With rev-vdW-DF2, we obtain for Ge8S4Te3Se in Cm a cell volume V (32 atoms) of 771.5 Å³.
Calculations on LiNiN in P4/mmm with r2SCAN yield a cell volume V (3 atoms) of 32.67 Å³.
With r2SCAN, we obtain for SnGe3Te4 in Cm a cell volume V (16 atoms) of 466.9 Å³ and a volume per atom of 29.18 Å³.
With PBEsol, we obtain for Sc5In3 in C2/m a cell volume V (32 atoms) of 737.1 Å³.
With r2SCAN, we obtain for TiTaCu in P4/nmm a cell volume V of 92.82 Å³, a number of formula units Z of 2 and a volume per atom of 15.47 Å³.
Calculations on BaPbSn2Se4 in P2/m with r2SCAN+rVV10 yield a cell volume V (Z = 1) of 238.0 Å³.
Calculations on TiAlPt10P2 in I4/mmm with PBEsol yield a cell volume V (28 atoms) of 416.2 Å³.
Calculations on TlFe2I8 in C2/m with r2SCAN+U+rVV10 yield a cell volume V of 892.3 Å³ and a number of formula units Z of 2.
Calculations on Cu2PF in P-1 with r2SCAN+rVV10 yield a cell volume V (Z = 20) of 1050 Å³ and a volume per atom of 13.12 Å³.
With PET-OMat-S (machine-learned potential), we obtain for Hf4SiC2S in P-6m2 a cell volume V (Z = 1) of 122.5 Å³.
With GFN1-xTB (tight binding), we obtain for InAl2P2As in Imm2 a cell volume V (Z = 2) of 277.3 Å³ and a volume per atom of 23.11 Å³.
With PET-OMat-S (machine-learned potential), we obtain for KScHf2O6 in Amm2 a cell volume V of 279.8 Å³, a number of atoms in the cell of 20 and a volume per atom of 13.99 Å³.
With PBEsol, we obtain for NaAlS2 in R3m a cell volume V (hexagonal axes) of 232.9 Å³, a number of formula units Z of 3 and a volume per atom of 19.41 Å³.
With GFN1-xTB (tight binding), we obtain for SnSi3C2Ge2 in Cmm2 a cell volume V of 260.7 Å³ and a number of formula units Z of 2.
Calculations on NpSbBr6 in C2 with r2SCAN+rVV10 yield a cell volume V (Z = 2) of 566.2 Å³.
Calculations on Os2CuAu2Al3 in P4/mmm with PBEsol yield a cell volume V (8 atoms) of 112.7 Å³ and a volume per atom of 14.09 Å³.
Calculations on C4H4N2O3 in P21/c with r2SCAN+rVV10 yield a cell volume V of 507.0 Å³ and a number of atoms in the cell of 52.
With r2SCAN, we obtain for CaPtSi in Pnma a cell volume V (Z = 4) of 223.4 Å³ and a volume per atom of 18.62 Å³.
With PBE, we obtain for ordered Cd0.5Zn0.5S in P3m1 a cell volume V of 276.2 Å³ and a number of atoms in the cell of 12.
With r2SCAN, we obtain for monocalcium aluminate (CaAl2O4) in P21/m a cell volume V (Z = 2) of 144.6 Å³.
With PBEsol, we obtain for AgZnH2 in P4/mmm a cell volume V (Z = 1) of 43.74 Å³.
Calculations on GaAl5N6 in P3m1 with r2SCAN yield a cell volume V of 127.0 Å³ and a number of atoms in the cell of 12.
Calculations on Ag4TeO5 in C2/c with r2SCAN yield a cell volume V of 1095 Å³ and a number of formula units Z of 8.
Calculations on PbAuInO5 in P4212 with r2SCAN+rVV10 yield a cell volume V of 385.9 Å³ and a number of atoms in the cell of 32.
Calculations on NbMo in Fd-3m with r2SCAN yield a cell volume V of 266.4 Å³ and a number of formula units Z of 8.
Calculations on ordered Sn0.5Ge3.5Pb3 in C2 with PET-OMat-S (machine-learned potential) yield a cell volume V of 921.5 Å³, a number of atoms in the cell of 28 and a volume per atom of 32.91 Å³.
With rev-vdW-DF2, we obtain for cotunnite-type lead fluoride a cell volume V (Z = 4) of 192.2 Å³ and a volume per atom of 16.01 Å³.
Calculations on CuAu-ordered InGaSb2 in P-4m2 with WC yield a cell volume V of 128.4 Å³ and a number of formula units Z of 1.
Calculations on TaSiC2 in P63mc with PET-OMAD-S (machine-learned potential) yield a cell volume V (8 atoms) of 97.76 Å³ and a volume per atom of 12.22 Å³.
Calculations on Mn7Fe in Fm-3m with r2SCAN yield a cell volume V of 430.7 Å³, a number of formula units Z of 4 and a volume per atom of 13.46 Å³.
Calculations on La2GeBr2 in R-3m with vdW-DF-cx yield a cell volume V (hexagonal axes) of 495.0 Å³ and a number of formula units Z of 3.
With r2SCAN, we obtain for K2ScInO4 in P2/m a cell volume V (8 atoms) of 113.4 Å³.